When PdAsP in #9 (temperature: 300) is calculated with r²SCAN, the phonon thermal conductivity κ<sub>ph</sub> in the direction where it is highest, from the Boltzmann equation with r2SCAN at room temperature is 38.22 W/mK, the direction-averaged phonon thermal conductivity of the isotopically pure crystal at room temperature from the Boltzmann transport equation with r2SCAN is 31.15 W/mK, the r2SCAN BTE 4ph share of heat-carrying phonon scattering at room temperature is 11.0 %, the phonon MFP at 50% of cumulative κ<sub>L</sub> at room temperature from the Boltzmann transport equation with r2SCAN is 142.0 nm, the κ<sub>ph</sub>,a (300 K, r2SCAN BTE) is 23.29 W/mK and the lattice contribution to the thermal conductivity along b at room temperature (Boltzmann transport, r2SCAN meta-GGA) is 34.23 W/mK. We ran r2SCAN+rVV10 on glassy (Al<sub>2</sub>O<sub>3</sub>)<sub>0.399</sub>(TiO<sub>2</sub>)<sub>0.406</sub>(HfO<sub>2</sub>)<sub>0.196</sub> (remark: a learned potential made the glass) and found that its electronic contribution to the dielectric constant is 3.86 and its ε(0) is 15.0.